## TiNbO4 [Pmma]
r2SCAN results
volume of the unit cell: 218.4 Å³
number of formula units Z: 2